Q: What does HSE06+SOC give for BiInTe in #62?
A: The mh* in the heaviest direction is 3.6 m₀, the density of states effective mass of holes is 0.84 m₀ and the valence-band effective DOS at 300 K is 1.9e+19 per cm³.

Task: estimate the HSE06+SOC result for Bi3InSn2Se8 in #12.
Answer: mh* in the heaviest direction 0.87 m₀, density of states effective mass of holes 0.90 m₀ and valence-band effective DOS at 300 K 2.1e+19 per cm³